Calculated properties

At the CHGNet 0.3.0 (machine-learned potential) level, Sn2HfTiO6 in P4/mmm, tetragonal shows a cell volume of 132.6 Å³ and a number of formula units Z of 1. At the r2SCAN level, Zn3Ti2N4 in Cm shows a unit-cell volume of 1784 Å³ and a number of formula units Z of 16. At the r2SCAN level, Ca2VN3 in C2/c, monoclinic shows a conventional cell volume (Z = 8) of 670.6 Å³. At the PBEsol level, NiGaSe2 in Pmm2, orthorhombic shows a cell volume of 82.28 Å³ and a number of atoms in the cell of 4. According to r²SCAN+U, MnSnGeO6 in P312, trigonal has a conventional cell volume (Z = 1) of 90.90 Å³. At the PBEsol level, RbYS2 in R-3m, rhombohedral shows a unit-cell volume (hexagonal axes) of 317.2 Å³, a number of formula units Z of 3 and a volume per atom of 26.43 Å³. At the r²SCAN+U+rVV10 level, Rb2CaNiBr6 in Fm-3m, cubic shows a unit-cell volume of 1239 Å³ and a number of atoms in the cell of 40. According to r2SCAN, Sr2NbO4 in I4/mmm, tetragonal has a cell volume of 204.4 Å³ and a number of atoms in the cell of 14. According to r2SCAN, potassium lanthanum sulfide in R-3m, rhombohedral has a unit-cell volume (hexagonal axes) of 350.1 Å³, a number of formula units Z of 3 and a volume per atom of 29.17 Å³. According to r²SCAN+rVV10, CuRhTe2 in P-3m1, trigonal has a conventional cell volume (4 atoms) of 80.40 Å³ and a volume per atom of 20.10 Å³. According to OFR2, Ba2TaNO3 in Cmcm, orthorhombic has a unit cell volume of 448.9 Å³ and a number of atoms in the cell of 28. According to HSE06+D3, spinel cadmium chromium selenide in Fd-3m, cubic (remark: D3 may have made this false) has a volume of the unit cell of 1203 Å³, a number of formula units Z of 8 and a volume per atom of 21.49 Å³.